Task: estimate the r2SCAN result for amorphous Ni57.5Nb42.5 (remark: a learned potential made the glass; this method failed its lab check).
Answer: thermal conductivity at 100 K 2.25 W/(m K), thermal conductivity at 150 K 3.19 W/(m K), thermal conductivity at 200 K 4.06 W/(m K), thermal conductivity at 250 K 4.91 W/(m K), thermal conductivity at 400 K 7.47 W/(m K) and thermal conductivity at 500 K 9.19 W/(m K)

Task: estimate the r2SCAN result for amorphous Zr$_{53}$Cu$_{20}$Ni$_{16}$Ta$_{11}$ (remark: a learned potential made the glass; this method failed its lab check).
Answer: thermal conductivity at 600 K 9.95 W/(m K)